At the PBE level, Y$_4$Cu$_3$O$_4$Se$_4$ in P-42m, No. 111 shows a magnetic moment per formula unit of 0.00 μB.
At the r²SCAN+rVV10 level, KTlGe in P42/mmc shows a magnetic moment of 0.00 μB per formula unit.